{"compound": "GaAlN2", "space_group": "Pna21", "method": "DFT (r2SCAN)", "unit cell volume [Å³]": 174.1, "number of atoms in the cell": 16, "volume per atom [Å³]": 10.88}
{"compound": "gallium aluminum phosphide (GaAlP2)", "space_group": "P-4m2, tetragonal", "method": "CHGNet 0.3.0 (machine-learned potential)", "unit cell volume [Å³]": 83.63, "number of formula units Z": 1}